At the harmonic phonons (r2SCAN+U, with PBEsol+U's Born charges) level, Cu6CrO8 (Fm-3m) (element: Cr) shows a r2SCAN+U rms vibrational amplitude of Cr per Cartesian direction at 0 K of 0.0385 Å and a r2SCAN+U rms vibrational amplitude of Cr per Cartesian direction at 298 K of 0.066 Å.